Calculated properties

PBEsol run on Sr3SSe2 (space group Immm) finished: volume of the conventional unit cell (Z = 2) = 344.1 Å³, volume per atom = 28.67 Å³
r2SCAN run on Zn2Ni3Ti (space group No. 164) finished: volume of the conventional unit cell (Z = 2) = 144.6 Å³
HSE06 run on W3Mg3La4O18 (space group No. 5) finished: volume of the conventional unit cell = 1459 Å³, number of atoms in the cell = 112
rev-vdW-DF2 run on half-Heusler MgLiN finished: volume of the conventional unit cell (12 atoms) = 123.6 Å³
r2SCAN+U+rVV10 run on MoNBr2 (space group No. 40) finished: volume of the conventional unit cell = 378.1 Å³, number of atoms in the cell = 16
rVV10 run on 6H-PbI2 (space group No. 156) finished: volume of the conventional unit cell (Z = 3) = 384.8 Å³
r2SCAN+rVV10 run on Ga2NiSb3 (space group No. 11) finished: volume of the conventional unit cell (48 atoms) = 1097 Å³
GFN1-xTB (tight binding) run on In2GaAlN4 (space group Ama2) finished: volume of the conventional unit cell (32 atoms) = 471.6 Å³
MS-B86bl run on ZnRu2V (space group No. 123) finished: volume of the conventional unit cell (Z = 1) = 53.35 Å³, volume per atom = 13.34 Å³
r2SCAN+rVV10 run on BiCuS2 (space group R-3m) finished: volume of the conventional unit cell (hexagonal axes) = 234.7 Å³, number of atoms in the cell = 12
r2SCAN run on BaCaSiO3CN2 (space group No. 9) finished: volume of the conventional unit cell (Z = 12) = 1705 Å³, volume per atom = 15.79 Å³
r2SCAN+rVV10 run on Bi3Sn2Ag (space group No. 44) finished: volume of the conventional unit cell (12 atoms) = 441.4 Å³
r2SCAN run on AgSr3HBrF3 (space group No. 59) finished: volume of the conventional unit cell (18 atoms) = 362.0 Å³, volume per atom = 20.11 Å³
r2SCAN run on Au3Ta (space group No. 139) finished: volume of the conventional unit cell (8 atoms) = 137.9 Å³
r2SCAN+rVV10 run on Cs2Po2Se3 (space group No. 12) finished: volume of the conventional unit cell = 534.7 Å³, number of atoms in the cell = 14
PET-MAD-S 1.6 (machine-learned potential) run on thortveitite-type In2Si2O7 finished: volume of the conventional unit cell (Z = 2) = 263.6 Å³, volume per atom = 11.98 Å³